Simulation summary

Within DFT (r2SCAN), CaLa4CeNb6O24 (P-1) is found to have a volume of the conventional unit cell of 979.2 Å³ and a number of atoms in the cell of 72.